Computed values

Formula, Space group, Theory, Threshold energy for direct absorption of 1 per micrometer [eV], Calculated absorption onset energy minus bandgap [eV], Threshold energy for direct absorption of 10 per micrometer [eV], Direct-transition absorption coefficient α(589 nm) [per μm], Limiting efficiency of a 0.5-micrometre-thick solar cell based on the direct absorption spectrum [%]
MgO7P2V, P-1, r2SCAN+U shifted to the HSE06 gap, 4.65, 0.38, 7.95, 0.00, 0.0